Simulation summary

compound  space group  system  method  remark  result
NiHfO3  R-3  -  r²SCAN+U  -  site magnetic moment (max.) 1.72 μB; magnetization 0.00 T; energy advantage of parallel spin alignment over the best alternative arrangement -2 meV per magnetic atom
TiMg2Y3S8  #166  -  DFT-r2SCAN  -  depth of the opposite-spin VBM below the overall VBM 1.31 eV; opposite-spin CBM relative to the overall CBM 0.40 eV
Fe3Al4  C2/m  -  DFT-r2SCAN  -  shear elastic modulus 89.8 GPa; elastic modulus (E) 220 GPa; Poisson ratio (ν) 0.22; ρ_calc 4.85 g/cm³; K 132 GPa; universal anisotropy index (5G_V/GR + KV/KR − 6) 0.21
FrLi3S2  P-3m1  +2% biaxial strain in the (10-10) plane, other dimensions held  DFT-r2SCAN  -  wavenumber of the lowest-lying optical phonon at the Brillouin zone centre (negative if imaginary) 13.32 cm⁻¹; mean electronic dielectric constant ε∞ 2.707; isotropically averaged refractive index n(λ → ∞) 1.645
Cu2SrLi2As2  #166  -  DFT-r2SCAN  -  ρλ product along the least favorable axis 105 ×10⁻¹⁶ Ω m²
Sr2CaBiN  P4/mmm  -  r²SCAN+rVV10 and r²SCAN  -  mean longitudinal optical phonon energy 32 meV
TiVMo2O6  R3  -  PBEsol+DMFT  -  largest long-lived d-shell local moment in the paramagnetic state 1.525 μB; max. d-shell μ_inst 2.124 μB
dithionitronium hexafluoroarsenate ((NS2)(AsF6))  #12  (11-1) facet  r²SCAN+rVV10  -  γ_surf 0.1 J/m2
Rb4Nd3SmSe8  R-3m  -  r²SCAN+rVV10  -  electron effective mass m* 0.57 m_e
Al3Ga4AuBa2  #115  -  DFT-r2SCAN  -  DOS at the Fermi level 0.34 per eV per atom
GaMg4Ba2Si3  #115  -  DFT-r2SCAN  -  real permittivity ε′ at 633 nm 8.4; Im(ε) at 633 nm 11
In6Ba11O3  #140  -  DFT-r2SCAN  -  volume per atom 34 Å3/atom
Sn2InNi9  #123  -  DFT-r2SCAN  -  shortest Ni–Ni bond length 2.60 Å; minimum Ni–Sn interatomic distance 2.60 Å; minimum Ni–In interatomic distance 2.61 Å
CuPtFe  #11  -  DFT-r2SCAN  -  mean atoms-in-molecules (AIM) basin volume for Fe 10.4 Å3; mean atoms-in-molecules (AIM) basin volume for Pt 18.0 Å3; mean atoms-in-molecules (AIM) basin volume for Cu 11.2 Å3
In3MgNa3Br8  #166  -  r²SCAN with spin–orbit coupling  -  r2SCAN band gap with spin-orbit coupling 2.41 eV
Bi6MgO16S2  #5  substitutional lead impurity at the bismuth site (PbBi), Wyckoff 4c, x = 0.15, y = 0.51, z = 0.65  r²SCAN with HSE06 band edges  further charges may be stable  number of unpaired electrons in the +1 charge state 0.00; number of unpaired electrons in the 0 charge state 1; number of unpaired electrons in the -1 charge state 0.00
CuNa6F8  #139  -  r²SCAN shifted to the HSE06 gap  -  direct absorption onset at α = 1 μm⁻¹ 4.54 eV; calculated absorption threshold measured from the band-gap energy 0.05 eV; direct absorption onset at α = 10 μm⁻¹ 8.17 eV; α at 589 nm (direct transitions only) 0.00 per μm; ideal solar cell efficiency for a 0.5 μm thick absorber with direct absorption only 0.0 %
ordered SrSn1.5Ge0.5  #25  -  DFT-r2SCAN  -  elastic stiffness C44 5.3 GPa; elastic stiffness C55 9.8 GPa; elastic stiffness C66 24.6 GPa
CuCrSnTe4  Imma  -  r²SCAN+rVV10  -  total DOS at the Fermi energy calculated with SOC 0.15 per eV per atom
BaGe7P12  #148  electrons as charge carriers  HSE06 with spin–orbit coupling  -  S (300 K, doping 1e+18 cm⁻³) -648 uV/K; S (300 K, doping 1e+19 cm⁻³) -450 uV/K; S (300 K, doping 1e+20 cm⁻³) -256 uV/K; S (300 K, doping 1e+21 cm⁻³) -77 uV/K
C4Cl6  C2/m  -  HSE06+BSE  -  binding energy of the lowest zero-momentum exciton 2.725 eV; photon energy of the first optically allowed exciton resonance 4.038 eV; index of refraction at 589 nm (excitons included) 1.704
La4GaGe3  Pmm2  -  DFT-r2SCAN  -  shear elastic modulus 40.5 GPa; elastic modulus (E) 100 GPa; Poisson ratio (ν) 0.24; ρ_calc 6.41 g/cm³; K 63.9 GPa; universal anisotropy index (5G_V/GR + KV/KR − 6) 0.51
ScMg2BiO6  #146  electrons as charge carriers  r²SCAN with spin–orbit coupling  -  (S²σ/τ)_max at T = 600 K subject to abs(S) ≥ 100 μV/K 7.6 ×10¹⁰ W/(m K² s)
Au3Ag2Cu  #123  -  G0W0@r²SCAN  -  G0W0 electron lifetime at 2 eV 17.2 fs; G0W0 electron inelastic mean free path at 2 eV 25.0 nm; G0W0 electron inelastic mean free path at 5 eV 4.1 nm; G0W0 hole lifetime at 2 eV 24.5 fs; G0W0 hole inelastic mean free path at 2 eV 4.6 nm